First-principles data

When TiCr [P63/mmc] is calculated with DFT (r2SCAN), the net magnetic moment per formula unit is 0.00 μB.
When Cu3SbTe4 [I-42m] is calculated with HSE06+D3, the net magnetic moment per formula unit is 0.00 μB.